Compound; Space group; Theory; Result
Ti4CN3; R-3m; GFN1-xTB (tight binding); "volume of the conventional unit cell (hexagonal axes, Z = 3) 225.0 Å³; volume per atom 9.375 Å³"
scandium gold germanide ScAuGe; F-43m, No. 216; LDA; unit cell volume (Z = 4) 232.4 Å³